Simulation summary

| compound | symmetry | case | method | result |
|---|---|---|---|---|
| CaO$_{4}$Sc$_{2}$ | Pnma, No. 62 | at 600 K | r2SCAN | median speed (heat carriers along the worst direction) 3.2 km/s; median lifetime (heat carriers along the worst direction) 2.9 ps |
| Bi$_{2}$Ca$_{2}$CsRb | P4mm, No. 99 | at 600 K | r2SCAN+rVV10 | median speed (heat carriers along the best direction) 1.2 km/s; median lifetime (heat carriers along the best direction) 4.8 ps |
| B$_{2}$BaS$_{6}$ | Cmce, No. 64 | at 600 K | r2SCAN | median speed (heat carriers along the worst direction) 1.5 km/s; median lifetime (heat carriers along the worst direction) 10 ps |
| PdO2 | R-3m | at 300 K | r2SCAN+rVV10 | median speed (heat carriers along the best direction) 4.1 km/s; median lifetime (heat carriers along the best direction) 33 ps |